At the r2SCAN+rVV10 level, C10H18FNO3 (P21) shows a nearest-neighbour H–O distance of 0.98 Å, a nearest-neighbour C–H distance of 1.09 Å, a nearest-neighbour C–O distance of 1.23 Å, a nearest-neighbour C–N distance of 1.35 Å and a nearest-neighbour C–F distance of 1.41 Å.
At the r2SCAN level, Mn2WV (P4/mmm) shows a nearest-neighbour V–Mn distance of 2.56 Å and a nearest-neighbour W–Mn distance of 2.63 Å.
At the r2SCAN level, InAlN2 (Pmc21) shows a nearest-neighbour Al–N distance of 1.88 Å and a nearest-neighbour In–N distance of 2.13 Å.
At the r2SCAN+rVV10 level, ZrY2S5 (Cmcm) shows a nearest-neighbour Zr–S distance of 2.47 Å and a nearest-neighbour Y–S distance of 2.65 Å.
At the r2SCAN level, Au5NbZr6 (Cmmm) shows a nearest-neighbour Zr–Au distance of 2.83 Å and a nearest-neighbour Zr–Nb distance of 2.94 Å.
According to r2SCAN, Ag4SF2 (P2/m) has a nearest-neighbour Ag–F distance of 2.31 Å and a nearest-neighbour Ag–S distance of 2.49 Å.
According to r2SCAN, Y3NiPdCuAl3 (P-6) has a nearest-neighbour Ni–Al distance of 2.56 Å, a nearest-neighbour Cu–Al distance of 2.78 Å, a nearest-neighbour Pd–Al distance of 2.79 Å and a nearest-neighbour Y–Ni distance of 2.87 Å.
At the r2SCAN+U+rVV10 level, C4H4Mn3O10P2 (P-1) shows a nearest-neighbour H–C distance of 1.09 Å, a nearest-neighbour C–O distance of 1.25 Å, a nearest-neighbour P–O distance of 1.52 Å and a nearest-neighbour Mn–O distance of 2.06 Å.